r²SCAN+D3(BJ)+SOC predicts that Ti$_{2}$Ba$_{3}$O$_{7}$ (Fmm2) has a unit cell volume of 681.7 Å³ and a number of atoms in the cell of 48.
r²SCAN predicts that Al$_{4}$InPt$_{3}$Ca$_{2}$ (P$\bar{4}$m2) has a unit cell volume of 195.6 Å³, a number of atoms in the cell of 10 and a volume per atom of 19.56 Å³.
r²SCAN+U predicts that MnGeO$_{4}$ (I4$_{1}$md) has a unit cell volume of 223.2 Å³, a number of formula units Z of 4 and a volume per atom of 9.300 Å³.
DFT-LDA predicts that LiNiH3 (Pm-3m) has a unit cell volume (Z = 1) of 32.08 Å³.
mBEEF gives AlAu$_{3}$ (R$\bar{3}$m) a unit cell volume (hexagonal axes, Z = 3) of 201.1 Å³.
HSE predicts that FeGa2Te4 (P-42m) (remark: not the ground state) has a unit cell volume of 218.0 Å³ and a number of atoms in the cell of 7.
r²SCAN+rVV10 gives InCeSr$_{2}$S$_{5}$ (Cmc2$_{1}$) a unit cell volume (36 atoms) of 898.2 Å³.
SOGGA gives ZnIrLa (P$\bar{6}$m2) a unit cell volume of 62.90 Å³, a number of atoms in the cell of 3 and a volume per atom of 20.97 Å³.
r²SCAN+U predicts that MoMnO$_{4}$ (I4$_{1}$md) has a unit cell volume (24 atoms) of 259.2 Å³.
r²SCAN+D3(BJ) predicts that SnPd$_{5}$Te$_{2}$ (Fmmm) has a unit cell volume (32 atoms) of 630.0 Å³.
r²SCAN0 predicts that Mg$_{2}$SiO$_{4}$ (Cmc2$_{1}$) has a unit cell volume (28 atoms) of 237.4 Å³.
HSEsol gives defect chalcopyrite In$_{2}$CdTe$_{4}$ a unit cell volume (14 atoms) of 484.7 Å³.
r²SCAN predicts that WFe4 (Fmmm) has a unit cell volume (Z = 4) of 247.3 Å³ and a volume per atom of 12.36 Å³.
GGA-PBE gives Sr3GeO (Pnma) a unit cell volume (20 atoms) of 526.4 Å³ and a volume per atom of 26.32 Å³.
r²SCAN predicts that Ba3Sn3Bi4 (P21/m) has a unit cell volume (Z = 2) of 757.6 Å³.
GAM predicts that VP (I4$_{1}$md) has a unit cell volume (Z = 4) of 95.59 Å³ and a volume per atom of 11.95 Å³.
HSE gives Ca2IrAgC (P4/mmm) a unit cell volume (5 atoms) of 102.2 Å³ and a volume per atom of 20.44 Å³.
HSEsol gives Ti$_{3}$Te$_{4}$ (P6$_{3}$/m) a unit cell volume of 351.7 Å³, a number of atoms in the cell of 14 and a volume per atom of 25.12 Å³.
r²SCAN predicts that YRhGa3Ge (I4mm) has a unit cell volume (24 atoms) of 440.4 Å³ and a volume per atom of 18.35 Å³.
r²SCAN gives Pb$_{2}$Cr (P6$_{2}$22) (remark: not the ground state) a unit cell volume (9 atoms) of 233.5 Å³ and a volume per atom of 25.95 Å³.
GGA-PBEsol gives Nb$_{2}$TaHf$_{9}$O$_{3}$ (P$\bar{3}$m1) a unit cell volume of 255.9 Å³ and a number of atoms in the cell of 15.
r²SCAN predicts that MoTaS$_{4}$ (Pm) has a unit cell volume (Z = 1) of 117.2 Å³.
r²SCAN predicts that ScBa$_{2}$SbO$_{6}$ (Fm$\bar{3}$m) has a unit cell volume (40 atoms) of 555.6 Å³.
PET-OMat-S (machine-learned potential) predicts that Ga$_{2}$In$_{2}$PAs$_{3}$ (R3m) has a unit cell volume (hexagonal axes) of 622.9 Å³ and a number of formula units Z of 3.